DFT results

When the In₀.₅₆₂₅Ga₀.₄₃₇₅As₀.₈₇₅P₀.₁₂₅/In₀.₂₅Al₀.₆₈₇₅Ga₀.₀₆₂₅As heterojunction on a (001) InP substrate is calculated with HSE06 + SOC, the CBO (In₀.₂₅Al₀.₆₈₇₅Ga₀.₀₆₂₅As relative to In₀.₅₆₂₅Ga₀.₄₃₇₅As₀.₈₇₅P₀.₁₂₅) is 0.742 eV, the VBO (In₀.₅₆₂₅Ga₀.₄₃₇₅As₀.₈₇₅P₀.₁₂₅ relative to In₀.₂₅Al₀.₆₈₇₅Ga₀.₀₆₂₅As) is 0.250 eV, the calculated bandgap of In₀.₅₆₂₅Ga₀.₄₃₇₅As₀.₈₇₅P₀.₁₂₅ is 0.707 eV and the calculated bandgap of In₀.₂₅Al₀.₆₈₇₅Ga₀.₀₆₂₅As is 1.70 eV.
When the GaSb/ZnCdSe (Zn content 6.25%) heterojunction on a (110) GaSb substrate is calculated with HSE06 + SOC (remark: this method failed a lab check: barrier for electrons), the CBO (Zn₀.₀₆₂₅Cd₀.₉₃₇₅Se relative to GaSb) is -0.675 eV.
We ran HSE06 + SOC on the InGaAs (In content 12.5%)/AlGaAs (Al content 43.75%) heterojunction on a (001) GaAs substrate and found that its CBO (Al₀.₄₃₇₅Ga₀.₅₆₂₅As relative to In₀.₁₂₅Ga₀.₈₇₅As) is 0.517 eV, its VBO (In₀.₁₂₅Ga₀.₈₇₅As relative to Al₀.₄₃₇₅Ga₀.₅₆₂₅As) is 0.310 eV, its calculated bandgap of In₀.₁₂₅Ga₀.₈₇₅As is 1.09 eV and its calculated bandgap of Al₀.₄₃₇₅Ga₀.₅₆₂₅As is 1.92 eV.
When the GaAsP (P content 43.75%)/GaP heterojunction on a (001) GaP substrate is calculated with HSE06 + SOC, the CBO (GaP relative to GaAs₀.₅₆₂₅P₀.₄₃₇₅) is 0.014 eV, the VBO (GaAs₀.₅₆₂₅P₀.₄₃₇₅ relative to GaP) is 0.441 eV, the calculated bandgap of GaAs₀.₅₆₂₅P₀.₄₃₇₅ is 1.764 eV and the calculated bandgap of GaP is 2.218 eV.
We ran HSE06 + SOC on the InAsSb (Sb content 93.75%)/HgMgTe (Hg content 25%) heterojunction on a (110) Hg₀.₂₅Mg₀.₇₅Te substrate (remark: a layer has next to no gap; this method failed a lab check: barrier for electrons) and found that its CBO (Hg₀.₂₅Mg₀.₇₅Te relative to InAs₀.₀₆₂₅Sb₀.₉₃₇₅) is 0.686 eV.
We ran HSE06 + SOC on the InAlN (In content 12.5%)/AlN heterojunction on a (0001) AlN substrate and found that its CBO (AlN relative to In₀.₁₂₅Al₀.₈₇₅N) is 0.869 eV, its calculated bandgap of In₀.₁₂₅Al₀.₈₇₅N is 4.462 eV and its calculated bandgap of AlN is 5.636 eV.
When the CdMgSe (Cd content 25%)/AlPSb (Sb content 87.5%) heterojunction on a (110) GaSb substrate is calculated with HSE06 + SOC (remark: this method failed a lab check: barrier for electrons), the CBO (AlP₀.₁₂₅Sb₀.₈₇₅ relative to Cd₀.₂₅Mg₀.₇₅Se) is 0.701 eV.
When the CdMgS (Cd content 75%)/MgSSe (Se content 93.75%) heterojunction on a (001) InP substrate is calculated with HSE06 + SOC, the CBO (MgS₀.₀₆₂₅Se₀.₉₃₇₅ relative to Cd₀.₇₅Mg₀.₂₅S) is 0.946 eV, the VBO (Cd₀.₇₅Mg₀.₂₅S relative to MgS₀.₀₆₂₅Se₀.₉₃₇₅) is 0.0619 eV, the calculated bandgap of Cd₀.₇₅Mg₀.₂₅S is 2.54 eV and the calculated bandgap of MgS₀.₀₆₂₅Se₀.₉₃₇₅ is 3.54 eV.
When In0.1875Al0.6875Ga0.125N/GaN on Mg0.3125Zn0.6875O(10−10) is calculated with HSE06 + SOC, the CBO (GaN relative to In₀.₁₈₇₅Al₀.₆₈₇₅Ga₀.₁₂₅N) is -0.202 eV, the calculated bandgap of In₀.₁₈₇₅Al₀.₆₈₇₅Ga₀.₁₂₅N is 3.590 eV and the calculated bandgap of GaN is 3.052 eV.
We ran HSE06 + SOC on In0.3125Ga0.6875N/In0.125Ga0.875N on ZnO(0001) and found that its CBO (In₀.₁₂₅Ga₀.₈₇₅N relative to In₀.₃₁₂₅Ga₀.₆₈₇₅N) is 0.456 eV, its calculated bandgap of In₀.₃₁₂₅Ga₀.₆₈₇₅N is 1.977 eV and its calculated bandgap of In₀.₁₂₅Ga₀.₈₇₅N is 2.685 eV.
We ran a dielectric-dependent hybrid + SOC on SrZr0.75Sn0.25O3/PbHfO3 on SrZr0.75Sn0.25O3(001) (remark: this method failed a lab check: barrier for electrons) and found that its CBO (PbHfO₃ relative to SrZr₀.₇₅Sn₀.₂₅O₃) is -1.302 eV.
We ran HSE06 + SOC on In0.8125Al0.1875P0.4375Sb0.5625/GaSb on GaSb(001) and found that its CBO (GaSb relative to In₀.₈₁₂₅Al₀.₁₈₇₅P₀.₄₃₇₅Sb₀.₅₆₂₅) is 0.178 eV, its VBO (In₀.₈₁₂₅Al₀.₁₈₇₅P₀.₄₃₇₅Sb₀.₅₆₂₅ relative to GaSb) is -0.329 eV, its calculated bandgap of In₀.₈₁₂₅Al₀.₁₈₇₅P₀.₄₃₇₅Sb₀.₅₆₂₅ is 0.740 eV and its calculated bandgap of GaSb is 0.589 eV.